DFT results

* orthorhombic Co2 Nb1 Sc2 (Immm): DFT (r2SCAN) magnetic moment per atom 0.0 Bohr magnetons per atom